DFT results

At the RPA+ on HSE06's orbitals level, W_i migration in SiC (4H, neutral) (remark: this method missed its lab check) shows a migration barrier (within the (0 0 1) plane) of 3.25 eV. At the r²SCAN level, Li_i migration in In2O3 (bixbyite, +1 charge state) (remark: this method missed its lab check) shows a migration barrier (in all three dimensions) of 0.44 eV. At the r²SCAN level, diffusion of the Mo_Ni-V_Ni complex in Ni shows a migration barrier (in all three dimensions) of 1.17 eV, a top of the highest hop in which the guest moves of 1.17 eV, an activation energy of diffusion of 2.63 eV, a vacancy formation energy of 1.52 eV and a solute-vacancy binding energy (positive if they attract) of 0.06 eV. As measured, Ni (Fm-3m) has an activation energy of diffusion of 2.98 eV (for Mo). According to HSE06, La_i migration in MoS2 (P63/mmc, no. 194) (bulk 2H, +3 charge state) (remark: r2SCAN's barrier changed by -0.38 eV from the smaller supercell to the larger, so it may not be converged in the cell's size) has a migration barrier (within the (0 0 1) plane) of 1.78 eV. At the HSE06 level, C migration by the interstitial mechanism in LaAlO3 (R-3c) (rhombohedral, charge +4) shows a migration barrier (within the (0 0 1) plane) of 1.85 eV. According to r²SCAN, Pt_i migration in HfZrO4 (Pc, no. 7) (ordered ferroelectric, neutral) has a migration barrier (along [1 0 0]) of 0.89 eV, a upper bound on the migration barrier (within the (0 1 0) plane) of 1.05 eV and a upper bound on the migration barrier (in all three dimensions) of 1.95 eV. At the r²SCAN level, F_i migration in LiTaO3 (rhombohedral, -1 charge state) (remark: this method missed its lab check) shows a migration barrier (in all three dimensions) of 0.58 eV. According to r²SCAN, diffusion of the Ru_Cu-V_Cu complex in Cu has a migration barrier (in all three dimensions) of 1.23 eV, a top of the highest hop in which the guest moves of 1.23 eV, an activation energy of diffusion of 2.38 eV, a vacancy formation energy of 1.18 eV and a solute-vacancy binding energy (positive if they attract) of 0.03 eV. As measured, Cu (phase not stated) has an activation energy of diffusion of 257.5 kJ/mol (for Ru, 1221 to 1335 K, radiotracer). According to r²SCAN, Au_i migration in SnO (P4/nmm, no. 129) (tetragonal, +1 charge state) has a migration barrier (within the (0 0 1) plane) of 0.30 eV and a upper bound on the migration barrier (in all three dimensions) of 2.91 eV. At the RPA+ on r²SCAN's orbitals level, Ta_i migration in Al2O3 (corundum, +2 charge state, unpaired electrons: 1) (remark: this method missed its lab check) shows a migration barrier (along [0 0 1]) of 2.99 eV. At the HSE06 on a learned potential's paths level, vacancy-mediated tellurium self-diffusion in SnTe (Pnma, no. 62) (ion charge: -2, path: the easiest) shows a migration barrier of 0.51 eV. At the RPA+ on r²SCAN's orbitals level, Au migration by the interstitial mechanism in WS2 (bulk 2H, charge +1) (remark: r2SCAN's barrier changed by -0.10 eV from the smaller supercell to the larger, so it may not be converged in the cell's size; this method missed its lab check) shows a migration barrier (within the (0 0 1) plane) of 0.26 eV. At the RPA+ on HSE06's orbitals level, Cr_i migration in CdTe (+1 charge state, unpaired electrons: 5) (remark: The lowest form's or the saddle's largest moves, in the smaller cell and then in HSE06, add up to over 0.8 Å, so HSE06's value is less sure; this method missed its lab check) shows a migration barrier (in all three dimensions) of 0.24 eV. At the RPA+ on r²SCAN's orbitals level, F migration by the interstitial mechanism in ZrO2 (monoclinic, charge -1) (remark: The lowest form's or the saddle's largest moves, in the smaller cell and then in HSE06, add up to over 0.8 Å, so HSE06's value is less sure; this method missed its lab check) shows a migration barrier (within the (1 0 0) plane) of 1.51 eV. At the CCSD(T) embedded in RPA+ level, As_i migration in La2O3 (hexagonal, +3 charge state) (remark: The lowest form's or the saddle's largest moves, in the smaller cell and then in HSE06, add up to over 0.8 Å, so HSE06's value is less sure; In earlier runs, with structures that HSE06 relaxed itself, its barrier was 1.93 eV, so r2SCAN's may not suit this or the later methods; this method missed its lab check) shows a migration barrier (within the (0 0 1) plane) of 2.51 eV. At the HSE06 level, La_i migration in TiO2 (P42/mnm, no. 136) (rutile, +3 charge state) (remark: The r2SCAN search in the smaller supercell gave a path whose top lies 0.3 eV above this path's highest saddle in that same cell; r2SCAN's barrier changed by -0.38 eV from the smaller supercell to the larger, so it may not be converged in the cell's size; In r2SCAN a form with the displaced host atom further from the guest, or the host further rearranged, lies up to 0.7 eV below the lowest compact form) shows a migration barrier (in all three dimensions) of 1.71 eV. At the RPA+ on r²SCAN's orbitals level, Cu_i migration in HfSiO4 (zircon-type, +2 charge state, unpaired electrons: 1) (remark: this method missed its lab check) shows a migration barrier (along [0 0 1]) of 0.31 eV. At the RPA+ on HSE06's orbitals level, Ga migration by the interstitial mechanism in C (diamond-cubic, charge +1) (remark: In earlier runs, with structures that HSE06 relaxed itself, its barrier was 3.43 eV, so r2SCAN's may not suit this or the later methods) shows a migration barrier (along [0 1 1]) of 3.34 eV. At the HSE06 level, Hf_i migration in ZnTe (+2 charge state) shows a migration barrier (in all three dimensions) of 0.89 eV. At the r²SCAN level, He_i migration in SrTiO3 (I4/mcm, no. 140) (tetragonal, neutral) shows a migration barrier (in all three dimensions) of 0.83 eV. According to RPA+ on r²SCAN's orbitals, B migration by the interstitial mechanism in SiO2 (α-quartz, charge +3) (remark: this method missed its lab check) has a migration barrier (along [0 0 1]) of 0.72 eV. At the r²SCAN level, Ag migration by the interstitial mechanism in BN (P63/mmc) (hexagonal, charge 0, unpaired electrons: 1) shows a migration barrier (within the (0 0 1) plane) of 0.08 eV. At the HSE06 level, F_i migration in Si (-1 charge state) (remark: not checked against measurements) shows a migration barrier (in all three dimensions) of 0.62 eV. According to r²SCAN, Li migration by the interstitial mechanism in ZrSiO4 (I41/amd) (zircon-type, charge +1) has a migration barrier (along [0 0 1]) of 0.07 eV and a upper bound on the migration barrier (in all three dimensions) of 1.57 eV. At the HSE06 level, Ge_i migration in SnO2 (P42/mnm, no. 136) (rutile, +4 charge state) shows a migration barrier (along [0 0 1]) of 0.40 eV. According to r²SCAN, Pt_i migration in SiGe (ordered zinc-blende, neutral) has a migration barrier (in all three dimensions) of 0.56 eV. According to r²SCAN, B_i migration in TiN has a migration barrier (in all three dimensions) of 1.06 eV. At the HSE06 on a learned potential's paths level, vacancy-mediated manganese self-diffusion in α-MnS (Fm-3m, no. 225) (ion charge: 2, path: the easiest) shows a migration barrier of 1.00 eV. According to r²SCAN on a learned potential's paths, vacancy-mediated sulfur self-diffusion in Nb3S4 (P63/m, no. 176) (path: the easiest) has a migration barrier of 2.20 eV. According to HSE06, He_i migration in Ga2O3 (C2/m, no. 12) (β-phase, neutral) has a migration barrier (along [0 1 0]) of 0.57 eV. According to HSE06, diffusion of the Te_As-V_As complex in GaAs (-2 charge state) (remark: this method missed its lab check) has a migration barrier (in all three dimensions) of 3.15 eV. According to r²SCAN, diffusion of the Ag_Ir-V_Ir complex in Ir has a migration barrier (in all three dimensions) of 2.69 eV, a top of the highest hop in which the guest moves of 1.07 eV, an activation energy of diffusion of 4.09 eV, a vacancy formation energy of 1.58 eV and a solute-vacancy binding energy (positive if they attract) of 0.18 eV.